Y2ThCo (space group Pnma), (010) surface by DFT (r2SCAN) → work function φ 2.84 eV
V<sub>2</sub>O(PO<sub>4</sub>) (space group I4<sub>1</sub>/amd, tetragonal), (1 0 1) surface plane, terminated by a half-occupied layer of V, with O beneath by DFT (r2SCAN) → work function φ 3.29 eV
Nb7Co6 (space group R-3m), (0001) surface, ending in Nb over Nb and Nb by DFT (r2SCAN) → work function φ 4.23 eV
Zr<sub>4</sub>Co<sub>2</sub>In<sub>4</sub>Sn (space group P2/m, monoclinic), (1 0 0) surface plane, Sn-terminated, with In beneath by DFT (r2SCAN) → work function φ 4.59 eV